DFT results

SrSi4O9 (P-6c2) by HSE06 hybrid DFT → n-type Fermi surface complexity factor Nv*K* from HSE06 1, minimum eigenvalue of the electron effective mass tensor at the HSE06 level 0.49 mₑ, largest principal electron effective mass (HSE06) 0.56 mₑ, minimum vertical separation between the two lowest conduction bands near the CBM (HSE06) 1.25 eV, assured electron complexity factor (HSE06) 1, assured electron DOS mass mde calculated with the HSE06 hybrid functional 0.53 mₑ
Be2Ge2SbP3 (C2) by HSE06 hybrid DFT → n-type Fermi surface complexity factor Nv*K* from HSE06 1.4, minimum eigenvalue of the electron effective mass tensor at the HSE06 level 0.28 mₑ, largest principal electron effective mass (HSE06) 0.99 mₑ, minimum vertical separation between the two lowest conduction bands near the CBM (HSE06) 0.04 eV, assured electron complexity factor (HSE06) 1.4, assured electron DOS mass mde calculated with the HSE06 hybrid functional 0.50 mₑ
In3CdAsSe4 (P3m1) by HSE06 hybrid DFT → n-type Fermi surface complexity factor Nv*K* from HSE06 0.9, minimum eigenvalue of the electron effective mass tensor at the HSE06 level 0.09 mₑ, largest principal electron effective mass (HSE06) 0.12 mₑ, minimum vertical separation between the two lowest conduction bands near the CBM (HSE06) 1.25 eV, assured electron complexity factor (HSE06) 0.9, assured electron DOS mass mde calculated with the HSE06 hybrid functional 0.09 mₑ